First-principles data

At the r²SCAN+rVV10 level, AgMgIn4Se8 in R3m, No. 160 shows a unit cell volume (hexagonal axes, Z = 3) of 1074 Å³.